Calculated properties

rhombohedral V6Fe7 [R-3m, No. 166]; r2SCAN; average Bader volume of V: 11.4 Å3; average Bader volume of Fe: 13.1 Å3
orthorhombic CuSi [Immm, No. 71]; r2SCAN; average Bader volume of Cu: 12.4 Å3; average Bader volume of Si: 15.2 Å3
rhombohedral ScMoN2 [R-3m, No. 166]; r2SCAN; average Bader volume of Sc: 8.2 Å3; average Bader volume of Mo: 11.6 Å3; average Bader volume of N: 11.2 Å3
rhombohedral Ra2PBr [R-3m, No. 166]; r2SCAN+rVV10; average Bader volume of Ra: 35.1 Å3; average Bader volume of P: 45.4 Å3; average Bader volume of Br: 45.6 Å3
hexagonal Ho5Ge3C [P6_3/mcm, No. 193]; r2SCAN; average Bader volume of Ho: 17.0 Å3; average Bader volume of Ge: 31.7 Å3; average Bader volume of C: 16.9 Å3
monoclinic Cs2GaAcI6 [C2/m, No. 12]; r2SCAN+rVV10; average Bader volume of Cs: 44.6 Å3; average Bader volume of Ga: 23.4 Å3; average Bader volume of Ac: 26.7 Å3; average Bader volume of I: 57.7 Å3
TiNi9Zn2 [P4/mmm]; r2SCAN; average Bader volume of Ti: 8.7 Å3; average Bader volume of Ni: 11.6 Å3; average Bader volume of Zn: 10.5 Å3
Y3Rh8Pd [R3m]; r2SCAN; average Bader volume of Y: 14.2 Å3; average Bader volume of Rh: 17.9 Å3; average Bader volume of Pd: 18.6 Å3
tetragonal LiTlCaF6 [P4_2nm, No. 102]; r2SCAN; average Bader volume of Li: 3.2 Å3; average Bader volume of Tl: 15.2 Å3; average Bader volume of Ca: 11.7 Å3; average Bader volume of F: 16.1 Å3
cubic Cs2NaInH6 [Fm-3m, No. 225]; r2SCAN; average Bader volume of Cs: 34.9 Å3; average Bader volume of Na: 10.6 Å3; average Bader volume of In: 17.1 Å3; average Bader volume of H: 12.7 Å3
triclinic Ag3Au7Al2 [P-1, No. 2]; r2SCAN; average Bader volume of Ag: 17.6 Å3; average Bader volume of Au: 21.8 Å3; average Bader volume of Al: 6.9 Å3
Y2MgRu2 [Immm]; r2SCAN; average Bader volume of Y: 16.6 Å3; average Bader volume of Mg: 7.5 Å3; average Bader volume of Ru: 32.4 Å3